First-principles data

Y2NiZnSi2 [Pmm2] was studied in r²SCAN+rVV10, where its cell volume (6 atoms) equals 112.7 Å³. Within r²SCAN+D4, LuLi2GaS4 [I-4] is found to have a conventional cell volume of 351.5 Å³ and a number of formula units Z of 2. CaAl2As2 [P63/mmc] was studied in DFT (r2SCAN), where its conventional cell volume (10 atoms) equals 232.2 Å³. Within DFT (PBEsol), MgHgZn2TeSe3 [Cm] is found to have a volume of the conventional unit cell (16 atoms) of 419.0 Å³. Hf2CSi [R-3m] was studied in MACE-MPA-0 (machine-learned potential), where its unit cell volume (hexagonal axes, Z = 3) equals 187.0 Å³. Within r²SCAN+U+rVV10, calcite-type VBO3 [R-3c] is found to have a volume of the conventional unit cell (hexagonal axes, Z = 6) of 267.9 Å³. Ba5Ga [P4/mmm] was studied in DFT (PBEsol), where its unit cell volume (Z = 1) equals 291.9 Å³. Within hybrid DFT (HSE06), Li4TaNb3O12 [R3] is found to have a conventional cell volume (hexagonal axes, 60 atoms) of 631.2 Å³ and a volume per atom of 10.52 Å³. Within DFT (r2SCAN), Al5C3N [P6_3mc] is found to have a volume of the conventional unit cell (18 atoms) of 203.2 Å³. Within DFT (r2SCAN), LiAlH4 [I-4] is found to have a cell volume V (Z = 2) of 184.4 Å³. Within DFT (r2SCAN), Ca2GdTaO6 [Pc] is found to have a unit cell volume of 263.2 Å³ and a number of atoms in the cell of 20. Within DFT (PBEsol), La3InCu4O8 [R-3m] is found to have a unit-cell volume (hexagonal axes, 48 atoms) of 803.8 Å³. Within vdW-DF-C09, Ba2MgS3 [P-3m1] is found to have a unit-cell volume of 160.5 Å³, a number of formula units Z of 1 and a volume per atom of 26.75 Å³. Within PET-OMat-S (machine-learned potential), RbMnSb [P4/nmm] (remark: not the ground state) is found to have a volume of the conventional unit cell (6 atoms) of 200.6 Å³. LuSF [P-3m1] was studied in DFT (r2SCAN), where its conventional cell volume (12 atoms) equals 219.8 Å³ and its volume per atom equals 18.32 Å³. Within r²SCAN+rVV10, CsInH4 [I41/amd] is found to have a unit cell volume of 477.4 Å³ and a number of atoms in the cell of 24. KLi2Au2As2 [R-3m] was studied in DFT (r2SCAN), where its unit cell volume (hexagonal axes) equals 440.8 Å³ and its number of atoms in the cell equals 21. Ca2La2Ir [P4/mmm] was studied in PET-OMAD-S (machine-learned potential), where its unit-cell volume (5 atoms) equals 179.8 Å³. Within OFR2, SrPtSb [P6_3/mmc] is found to have a volume of the conventional unit cell of 158.7 Å³ and a number of formula units Z of 2. Within DFT (r2SCAN), Ta8Mo [I4/mmm] is found to have a unit cell volume of 319.1 Å³ and a number of atoms in the cell of 18. Zr2Tc [Cmcm] was studied in DFT (r2SCAN), where its unit cell volume (Z = 4) equals 235.3 Å³. Within DFT (r2SCAN), Tm2CuO4 [I4/mmm] is found to have a conventional cell volume of 164.2 Å³ and a number of atoms in the cell of 14. Within r²SCAN+rVV10, Nd4GeS3 [I4/mmm] is found to have a volume of the conventional unit cell of 395.4 Å³ and a number of formula units Z of 2. FeCo4Ga [C2/m] was studied in DFT (r2SCAN), where its conventional cell volume (12 atoms) equals 137.8 Å³.